DFT results

Formula  Symmetry  Functional  Remark  Result
orthorhombic ordered NiGe₀.₅Si₀.₅  Pmc2₁  WC  -  conventional cell volume 100.8 Å³; number of atoms in the cell 8
CsMoO3(IO3)  Pna21  DFT-r2SCAN  -  conventional cell volume (36 atoms) 618.8 Å³
rhombohedral Ti₂FeB₆  R3̄m  DFT-r2SCAN  -  conventional cell volume (hexagonal axes) 228.2 Å³; number of formula units Z 3
Co4SiGe  P-6m2  RPBE  -  conventional cell volume 68.23 Å³; number of formula units Z 1; volume per atom 11.37 Å³
monoclinic Li₂GeTeO₆  C2  DFT-r2SCAN  -  conventional cell volume (Z = 2) 214.2 Å³; volume per atom 10.71 Å³
orthorhombic Nb₃Al  Immm  PET-OMat-S (machine-learned potential)  -  conventional cell volume (Z = 2) 142.9 Å³
SiB6  Pm-3m  PBE0  -  conventional cell volume 69.58 Å³; number of atoms in the cell 7
hexagonal TaRu₃  P6₃/mmc  SevenNet-0 (machine-learned potential)  -  conventional cell volume (Z = 2) 119.4 Å³; volume per atom 14.93 Å³
trigonal RbLaEuF₆  P3  DFT-r2SCAN  -  conventional cell volume (Z = 2) 283.9 Å³; volume per atom 15.77 Å³
tetragonal LaPd₂As₂  I4/mmm  revPBE  -  conventional cell volume (Z = 2) 202.7 Å³
orthorhombic ZnTiN₂  Pmc2₁  DFT-r2SCAN  -  conventional cell volume (Z = 2) 95.44 Å³
ZnTe  -  WC  -  conventional cell volume (8 atoms) 230.4 Å³
rhombohedral Li₂ErBiTe₄  R3̄m  optB86b-vdW  -  conventional cell volume (hexagonal axes) 680.6 Å³; number of formula units Z 3
SrIr3B2  P6/mmm  PET-OMat-S (machine-learned potential)  -  conventional cell volume 83.63 Å³; number of atoms in the cell 6; volume per atom 13.94 Å³
hexagonal Mg₃RuGa₃Ge₂  P6̄2m  DFT-HSE06  -  conventional cell volume (9 atoms) 155.3 Å³; volume per atom 17.25 Å³
monoclinic Be₂Si₂PAs₃  C2  DFT-PBEsol  -  conventional cell volume (16 atoms) 290.2 Å³; volume per atom 18.13 Å³
cubic ScPtAs  F4̄3m  MACE-MPA-0 (machine-learned potential)  -  conventional cell volume (Z = 4) 232.1 Å³
monoclinic Ca₂CrN₃  C2/c  DFT-r2SCAN  -  conventional cell volume 652.3 Å³; number of atoms in the cell 48; volume per atom 13.59 Å³
hexagonal BaS  P6₃/mmc  DFT-r2SCAN  -  conventional cell volume (Z = 2) 130.4 Å³
tetragonal TiTaGe  I4/mmm  DFT-r2SCAN  -  conventional cell volume (Z = 4) 204.8 Å³; volume per atom 17.07 Å³
tetragonal Th₄Pt₄CdPb  P4/m  DFT-r2SCAN  -  conventional cell volume 243.2 Å³; number of atoms in the cell 10
NiCrSb2  P63/mmc  BEEF-vdW  not the ground state  conventional cell volume (Z = 2) 162.9 Å³
tetragonal B₂PAs  P4̄m2  SOGGA11  -  conventional cell volume (Z = 1) 49.95 Å³; volume per atom 12.49 Å³
GeSiO4  C2  DFT (LDA)  -  conventional cell volume 342.4 Å³; number of formula units Z 4
trigonal ThTe₂  P3̄m1  r2SCAN+D4  -  conventional cell volume 122.0 Å³; number of formula units Z 1
Al6BAs7  R3m  MACE-MPA-0 (machine-learned potential)  -  conventional cell volume (hexagonal axes) 932.0 Å³; number of formula units Z 3
Pt3In5Ga  I-4m2  PET-OMat-S (machine-learned potential)  -  conventional cell volume 394.4 Å³; number of atoms in the cell 18
FeRu2Co3Ga6  C2/m  DFT-HSE06  -  conventional cell volume (24 atoms) 293.5 Å³
Sn  Fm-3m  DFT-r2SCAN  doubtful: the k-mesh, or the interpolation on it, may be too coarse  conventional cell volume (4 atoms) 108.8 Å³; volume per atom 27.20 Å³
tetragonal LiCaSiPN₄  I4̄  r2SCAN+rVV10  -  conventional cell volume (16 atoms) 170.7 Å³; volume per atom 10.67 Å³
tetragonal La₁₀OSe₁₄  I4₁/acd  DFT-PBE  -  conventional cell volume (200 atoms) 5428 Å³
orthorhombic Zr₃SiP  Cmcm  PET-MAD-S 1.6 (machine-learned potential)  doubtful: it relaxed to a cell whose proportions differ from the given one's by over 8%  conventional cell volume 399.2 Å³; number of formula units Z 4; volume per atom 19.96 Å³